Simulation summary

## Tl2TiCl5 (Pmmm)
r²SCAN+U+rVV10 results
electric field gradient (EFG) V$_{zz}$ at titanium nuclei: 7.00 ×10²¹ V/m²
quadrupole asymmetry parameter for titanium: 0.86
size of the Ti NMR quadrupolar coupling C$_{Q}$: 41.8 MHz
highest nuclear quadrupole resonance frequency of titanium: 8.25 MHz

## BaSrMgSb$_{2}$ (Cmc2$_{1}$)
r²SCAN+rVV10 results
electric field gradient (EFG) V$_{zz}$ at barium nuclei: 6.72 ×10²¹ V/m²
quadrupole asymmetry parameter for barium: 0.38
size of the Ba NMR quadrupolar coupling C$_{Q}$: 38.4 MHz
highest nuclear quadrupole resonance frequency of barium: 19.6 MHz
electric field gradient (EFG) V$_{zz}$ at strontium nuclei: 3.17 ×10²¹ V/m²
quadrupole asymmetry parameter for strontium: 0.12

## MgPd2Si (Cmcm)
r2SCAN results
electric field gradient (EFG) V$_{zz}$ at magnesium nuclei: 0.83 ×10²¹ V/m²
quadrupole asymmetry parameter for magnesium: 0.34
size of the Mg NMR quadrupolar coupling C$_{Q}$: 3.98 MHz
highest nuclear quadrupole resonance frequency of magnesium: 1.17 MHz
electric field gradient (EFG) V$_{zz}$ at palladium nuclei: 3.98 ×10²¹ V/m²
quadrupole asymmetry parameter for palladium: 0.16

## ZrTaIr2 (Pmma)
r2SCAN results
electric field gradient (EFG) V$_{zz}$ at zirconium nuclei: 4.65 ×10²¹ V/m²
quadrupole asymmetry parameter for zirconium: 0.03
size of the Zr NMR quadrupolar coupling C$_{Q}$: 19.8 MHz
highest nuclear quadrupole resonance frequency of zirconium: 5.94 MHz
electric field gradient (EFG) V$_{zz}$ at tantalum nuclei: 4.31 ×10²¹ V/m²

## Tl3Br7Cl (Cm)
r²SCAN+rVV10 results
electric field gradient (EFG) V$_{zz}$ at chlorine nuclei: -3.63 ×10²¹ V/m²
quadrupole asymmetry parameter for chlorine: 0.91
size of the Cl NMR quadrupolar coupling C$_{Q}$: 7.16 MHz
highest nuclear quadrupole resonance frequency of chlorine: 4.05 MHz

## Zr4Co4Si7 (I4/mmm)
r2SCAN results
electric field gradient (EFG) V$_{zz}$ at cobalt nuclei: 2.76 ×10²¹ V/m²
quadrupole asymmetry parameter for cobalt: 0.95
size of the Co NMR quadrupolar coupling C$_{Q}$: 28.0 MHz
highest nuclear quadrupole resonance frequency of cobalt: 5.42 MHz

## C$_{3}$H$_{16}$As$_{2}$N$_{2}$O$_{8}$ (C2/c)
r²SCAN+rVV10 results
electric field gradient (EFG) V$_{zz}$ at arsenic nuclei: -9.40 ×10²¹ V/m²
quadrupole asymmetry parameter for arsenic: 0.82
size of the As NMR quadrupolar coupling C$_{Q}$: 70.7 MHz
highest nuclear quadrupole resonance frequency of arsenic: 39.1 MHz
electric field gradient (EFG) V$_{zz}$ at nitrogen nuclei: 2.60 ×10²¹ V/m²
quadrupole asymmetry parameter for nitrogen: 0.42

## CaLaGe (P-62m)
r2SCAN results
electric field gradient (EFG) V$_{zz}$ at calcium nuclei: 1.68 ×10²¹ V/m²
quadrupole asymmetry parameter for calcium: 0.29
size of the Ca NMR quadrupolar coupling C$_{Q}$: 1.66 MHz
highest nuclear quadrupole resonance frequency of calcium: 0.353 MHz
electric field gradient (EFG) V$_{zz}$ at lanthanum nuclei: 8.43 ×10²¹ V/m²
quadrupole asymmetry parameter for lanthanum: 0.08

## K$_{2}$Fe(CO$_{3}$)(PO$_{4}$) (P2$_{1}$/m)
r²SCAN+U results
electric field gradient (EFG) V$_{zz}$ at carbon nuclei: 2.86 ×10²¹ V/m²
quadrupole asymmetry parameter for carbon: 0.44
electric field gradient (EFG) V$_{zz}$ at phosphorus nuclei: -1.74 ×10²¹ V/m²
quadrupole asymmetry parameter for phosphorus: 0.31

## Ag$_{6}$IrF$_{12}$ (R-3)
r2SCAN results
electric field gradient (EFG) V$_{zz}$ at silver nuclei: 2.99 ×10²¹ V/m²

## Nb$_{2}$CoPt$_{5}$ (Amm2)
r2SCAN results
electric field gradient (EFG) V$_{zz}$ at cobalt nuclei: -1.93 ×10²¹ V/m²
quadrupole asymmetry parameter for cobalt: 0.08
size of the Co NMR quadrupolar coupling C$_{Q}$: 19.6 MHz
highest nuclear quadrupole resonance frequency of cobalt: 4.20 MHz

## Ca3NiCu2Al6 (R-3m)
r2SCAN results
electric field gradient (EFG) V$_{zz}$ at nickel nuclei: 2.52 ×10²¹ V/m²
quadrupole asymmetry parameter for nickel: 0.00
size of the Ni NMR quadrupolar coupling C$_{Q}$: 9.87 MHz
highest nuclear quadrupole resonance frequency of nickel: 4.93 MHz
electric field gradient (EFG) V$_{zz}$ at copper nuclei: -0.60 ×10²¹ V/m²
quadrupole asymmetry parameter for copper: 0.00